CsSbSe$_2$ (C2/c) was studied in r2SCAN+rVV10, where its indirect exciton binding energy including ionic screening equals 0.2041 eV, its E$_B$ of the lowest-lying exciton with ionic screening included equals 0.2041 eV, its lowest-exciton radius r$_{exc}$ including lattice polarization equals 4.5 Å, its phonon energy at which the cumulative ionic screening reaches 90% of its total equals 28 meV and its fraction of the lowest exciton's binding energy lost to lattice screening equals 38 %.